* HfZr2Ru3 (P4/mmm), -4.5% uniaxial strain along [001]: GGA-PBEsol (remark: without LO-TO splitting) ω_max(Γ) 280 1/cm
* Mg2SeTe (I-42d), at 6 GPa: r²SCAN (remark: without LO-TO splitting) ω_max(Γ) 346 1/cm